Simulation summary

| formula | method | remark | out-of-plane high-frequency dielectric constant of the film |
|---|---|---|---|
| hexagonal BN (0001) on a 1L GaSe substrate | r²SCAN+rVV10 | this method missed its lab check | 2.73 |
| rhombohedral Ga2O3 (01-12) on a cubic Nb (100) substrate | r²SCAN+rVV10 | this method missed its lab check | 4.04 |